First-principles data

| compound | space group | system | theory | remark | result |
|---|---|---|---|---|---|
| Mg3Se2Te | Cc | Mg self-interstitial (Mg(i)) | r2SCAN+rVV10 with HSE06 band edges | further charges may be stable | ZPL (h⁺ capture at q = +1) 2.70 eV; mean phonon energy Eph for capture of a hole by the +1 charge state 27 meV |
| In3LaNi | I-4m2 | - | PBEsol | - | lowest zone-center optical phonon frequency (negative if imaginary) -30.64 cm^-1 |
| AgAuBr2Cl2 | P-1 | -1.5% biaxial strain in the (001) plane | PET-MAD-S 1.6+D3(BJ) (machine-learned potential) | - | lowest zone-center optical phonon frequency (negative if imaginary) 28.13 cm^-1 |
| PbMnO3 | P2/c | - | r2SCAN+U+rVV10 | - | number of 2p electrons per oxygen atom in filled states 4.9; normalized first moment of the occupied O 2p projected density of states about EF -4.08 eV |
| AsNaO9W2 | P212121 | Na vacancy (VNa), in the growth that favours it most | r2SCAN with HSE06 band edges | - | formation energy with the Fermi level at midgap 1.66 eV |
| PrMoO4Cl | P21/c | - | r2SCAN | - | mean atoms-in-molecules (AIM) charge on Pr 2.31 e; mean atoms-in-molecules (AIM) charge on Mo 2.80 e; mean atoms-in-molecules (AIM) charge on O -1.09 e; mean atoms-in-molecules (AIM) charge on Cl -0.76 e |
| La2Hf2O7(110)/CdZnTe2(100) [zincblende (110)] | - | - | r2SCAN+rVV10 | - | ideal work of separation 0.485 J/m²; minimum distance across the interface d_min 1.91 Å; interface dipole potential -1.22 eV |
| C28H20N6 | P-1 | - | r2SCAN+rVV10 | - | E(VB) − E(VB−1) 0.28 eV |